DFT results

Task: estimate the r2SCAN+rVV10 result for Sn$_3$PbSe$_4$ (space group Cmmm).
Answer: cell volume V (16 atoms) 437.6 Å³

Q: What does r²SCAN give for Pt$_4$NaSi$_3$ (space group P4/mmm)?
A: The cell volume V is 128.8 Å³ and the number of formula units Z is 1.